crystal, symmetry, method, result
K3Au2I, P4/mmm, WC, unit cell volume (6 atoms) 194.1 Å³
BiSbSTe₂, Pm, PET-OMat-S (machine-learned potential), unit cell volume 342.4 Å³; number of formula units Z 2; volume per atom 34.24 Å³
Y₂Sc₃N₅, Immm, r2SCAN meta-GGA, cell volume V 256.0 Å³; number of formula units Z 2; volume per atom 12.80 Å³
La₃AlCrS₇, P6₃, r2SCAN meta-GGA, conventional cell volume 549.4 Å³; number of formula units Z 2
ordered Zr₀.₅Ti₀.₅O₂, Pc, PET-OMat-S (machine-learned potential), cell volume (12 atoms) 134.6 Å³
SnMgO₂, P4/nmm, DFT-LDA, volume of the unit cell (8 atoms) 132.5 Å³; volume per atom 16.56 Å³
Ga₂Si₂O₇, C2/m, HSE06 hybrid DFT, volume of the unit cell (22 atoms) 228.4 Å³
zirconium monosilicide, Fm-3m, r2SCAN meta-GGA, volume of the unit cell (8 atoms) 157.7 Å³